Calculated properties

Sr2FeTaO6 (P21/c, monoclinic)
functional: r2SCAN+U
d ln M/d ln V: 0.04
K: 173 GPa

TaN(11-20) [P-62m]/cubic SrTiO3(100) interface
functional: r2SCAN+rVV10
shortest interatomic distance across the interface: 1.91 Å

MgCdTe2 (P3m1, trigonal), holes
functional: r2SCAN with spin–orbit coupling
maximum PF/τ at 300 K with a Seebeck coefficient of at least 100 μV/K in magnitude: 5.6 ×10¹⁰ W/(m K² s)

V3AuC (Pm-3m, cubic)
functional: r²SCAN
V_zz at the V nucleus: -8.90 ×10²¹ V/m²
electric field gradient asymmetry η at the vanadium nucleus: 0.01
magnitude of e²qQ/h at the V site: 11.2 MHz
highest V NQR frequency: 2.40 MHz
V_zz at the C nucleus: 0.00 ×10²¹ V/m²

Y2Cu2Ga3 (C2/m)
functional: r²SCAN
plasma frequency ω_p: 3.69 eV
root-mean-square Fermi velocity: 4.93 ×10⁵ m/s
interconnect figure of merit ρλ: 19.4 ×10⁻¹⁶ Ω m²
lowest Drude plasma frequency: 3.16 eV
maximum plasma energy ħω_p: 4.18 eV
figure of merit ρλ along the optimal transport axis: 15.6 ×10⁻¹⁶ Ω m²

γ-GeTe (Pnma), +1% biaxial strain in the (001) plane
functional: rVV10
lowest optical-branch frequency at the BZ center (negative for an imaginary mode): 23.54 cm-1

SmCoIn5 (P4/mmm), (001) surface, ending in 2 In over Co and, on the other side, ending in SmIn over 2 In
functional: r²SCAN
γ_avg: 0.91 J m-2
average of the principal surface stresses (mean of both faces, tension positive): 1.5 N/m

SrSnS3 (Pnma), Sb on Sn's site
functional: DD-RSH-CAM
(+1/0) charge transition level above the VBM: 1.23 eV
(+1/0) charge transition level below the CBM: 0.69 eV
(0/-1) charge transition level above the VBM: 1.32 eV
(0/-1) charge transition level below the CBM: 0.60 eV

Sc4PtGa3 (Im-3m, cubic)
functional: r²SCAN
average volume per atom: 18 A^3/atom

KTlO (C2/m), +1.6% uniaxial strain along [100]
functional: GGA-PBEsol
computed band gap E_g: 1.1 eV

Sr6Ag2Au (P21/c, monoclinic)
functional: r²SCAN
Sr 4d contribution to N(E_F) in states per eV per Sr atom: 0.72
Ag 4d contribution to N(E_F) in states per eV per Ag atom: 0.021
Au 5d contribution to N(E_F) in states per eV per Au atom: 0.028

Mg4Ni5Sb4 (R3m, rhombohedral)
functional: r²SCAN
average Bader volume per Mg atom: 5.8 Å3
average Bader volume per Ni atom: 17.1 Å3
average Bader volume per Sb atom: 28.3 Å3

MgScTiCSn (Pmmm), +2.25% uniaxial strain along [010]
functional: HSE03
lowest optical-branch frequency at the BZ center (negative for an imaginary mode): 121.0 cm-1

hexagonal La(0001)/cubic AlAs(110) interface
functional: r2SCAN+rVV10
shortest interatomic distance across the interface: 2.99 Å
potential step due to the interface dipole: -1.04 eV

Al3BN4 (Cm)
functional: r²SCAN
V_zz at the B nucleus: -0.81 ×10²¹ V/m²
electric field gradient asymmetry η at the boron nucleus: 0.51
magnitude of e²qQ/h at the B site: 0.792 MHz
highest B NQR frequency: 0.412 MHz

Ti4PtLi (P4/mmm, tetragonal), -0.8% isotropic strain within the (110) plane
functional: PET-OMat-S (machine-learned potential)
lowest optical-branch frequency at the BZ center (negative for an imaginary mode): 103.2 cm-1

rutile TiO2, substitutional Cu impurity at the Ti site (Cu(Ti))
functional: DD-RSH-CAM
remark: further charges may be stable
(-1/-2) charge transition level above the VBM: 0.98 eV
(-1/-2) charge transition level below the CBM: 3.09 eV

NiCuS4 (C2/c, monoclinic), isolated sheet, 1-layer-thick film
functional: r²SCAN
remark: doubtful: it includes the strain energy of another functional's geometry
ΔE_f: -0.2 eV per atom

Ba3Sn2 (105) (P43212, tetragonal), terminated by BaSn over Ba2Sn, from the bulk band edges
functional: HSE
surface ionization potential: 3.1 eV

Sc2GeO5 (C2/c, monoclinic), negative charge carriers (e⁻)
functional: HSE06 with spin–orbit coupling
(PF/τ)_max (300 K): 3.3 ×10¹⁰ W/(m K² s)

TiSnPtS6 (P3m1, trigonal)
functional: rVV10
remark: doubtful: the cells may differ in a second way, such as a distortion that only some of them made, so their differences needn't come from the stated change
lowest optical-branch frequency at the BZ center (negative for an imaginary mode): -33.88 cm-1

GaAs1−xPx (x = 0.8125)/AlP heterojunction, strained to GaAs0.1875P0.8125 (001)
functional: HSE06 with spin–orbit coupling
E_c(AlP) - E_c(GaAs0.1875P0.8125): -0.617 eV
E_v(GaAs0.1875P0.8125) - E_v(AlP): 0.726 eV
computed E_g(GaAs0.1875P0.8125): 2.120 eV
computed E_g(AlP): 2.229 eV

GeSn6C (Amm2)
functional: MS0
remark: doubtful: it includes the strain energy of another functional's geometry
ΔE_f: 0.5 eV per atom

V2Ni3Ga (Cmmm)
functional: r²SCAN
elastic modulus c44: 119 GPa
elastic modulus c55: 117 GPa
elastic modulus c66: 131 GPa

Mg2Pd3Au2 (C2/m)
functional: r²SCAN
ΔE_f: -0.5 eV per atom

Zr4RuRh3 (I4/mmm, tetragonal)
functional: r²SCAN
Im ε_inter at ħω = 0.5 eV: 71
Im ε_inter at ħω = 0.75 eV: 38
Im ε_inter at ħω = 1 eV: 24
Im ε_inter at ħω = 1.25 eV: 19
Im ε_inter at ħω = 1.5 eV: 17
Im ε_inter at ħω = 2 eV: 14

YNi2Ge2 (P4/nmm, tetragonal)
functional: r²SCAN
ΔE_f: -0.7 eV per atom

Ge4TeSe3 (R3m, rhombohedral)
functional: HSE06 with spin–orbit coupling
intrinsic σ/τ at 300 K: 0.028 ×10¹⁸ per Ω m s
intrinsic σ/τ at 600 K: 0.57 ×10¹⁸ per Ω m s
intrinsic σ/τ at 900 K: 2.1 ×10¹⁸ per Ω m s

Ti6Sn2O (10-10) (P-3m1, trigonal), terminated by TiSn over 2 Ti
functional: r²SCAN
outward relaxation of surface Ti atoms relative to the slab center: -0.03 Å
outward relaxation of surface Sn atoms relative to the slab center: 0.07 Å

PtTe (R-3m, rhombohedral)
functional: r2SCAN+rVV10
dν/dP of the highest-wavenumber mode: 2.4 cm-1/GPa
−∂ln ν/∂ln V for the topmost phonon mode: 0.66
lowest mode gamma of vibrations at 50 cm-1 or higher: 0.5
B: 48 GPa

BaV2O6·H2O (P212121, orthorhombic)
functional: vdW-DF2
ΔE_f: -2.5 eV per atom

Tl3PaPu2Se6 (C2/m, monoclinic)
functional: r2SCAN+rVV10
6s-projected electron count per Tl site in the occupied bands: 1.9
occupied Tl 6s band centre relative to E_F: -5.85 eV
6p-projected electron count per Tl site in the occupied bands: 0.9
6d-projected electron count per Pa site in the occupied bands: 2.4
5f-projected electron count per Pa site in the occupied bands: 1.8
occupied Pa 5f band centre relative to E_F: -1.30 eV